r2SCAN gives IrZn₄ (space group C2/c) a bulk modulus B0 of 138 GPa.

r2SCAN gives MoCrB2 (space group I-4m2) a bulk modulus B0 of 274 GPa.